Compound, Symmetry, Method, Unit cell volume (hexagonal axes) [Å³], Number of formula units Z
MoN, R3m, optB88-vdW, 121.8, 6